DFT results

Compound & Space group & Theory & Result \\
\hline
PPt$_{5}$Sc & P4/mmm & r2SCAN & unit cell volume (Z = 1) 108.8 Å³ \\
Ir2GeB2 & I4/mmm & PET-OMAD-S (machine-learned potential) & conventional cell volume 115.1 Å³; number of formula units Z 2; volume per atom 11.51 Å³ \\
Ca2Pt3O8 & R-3m & r2SCAN & volume of the conventional unit cell (hexagonal axes) 515.2 Å³; number of formula units Z 3; volume per atom 13.21 Å³ \\
O$_{7}$Sc$_{2}$V$_{2}$ & Fd$\bar{3}$m & r²SCAN+U & volume of the unit cell (88 atoms) 910.8 Å³ \\
Fe$_{3}$Ir$_{4}$ & C2/m & r2SCAN & volume of the unit cell (Z = 2) 187.5 Å³ \\
Cu2AuBi & F-43m & PET-MAD-S 1.6 (machine-learned potential) & conventional cell volume (16 atoms) 286.6 Å³ \\
IrRh & I4$_{1}$/amd & r2SCAN & volume of the conventional unit cell 111.5 Å³; number of atoms in the cell 8 \\
BaMgTe2 & P4/mmm & LDA & unit cell volume 137.7 Å³; number of atoms in the cell 4; volume per atom 34.43 Å³ \\